DFT results

1. CrNa3Cl6 (P-31c, no. 163): r2SCAN+SOC Cr orbital moment for magnetization along [1 −1 0] -0.018 μ_B
2. SnPtS (Pca2_1, no. 29), S 2p3/2 photoelectron line: HSE06 binding energy below the valence band edge 161.07 eV